Simulation summary

Ta3Ni2Be7 (space group R-3m) by DFT (r2SCAN) → magnetic moment per formula unit 0.00 μB
Rb₂Al₂Sb₂O₇ (space group P3̄m1, #164) by DFT (r2SCAN) → net magnetic moment per formula unit 0.00 μB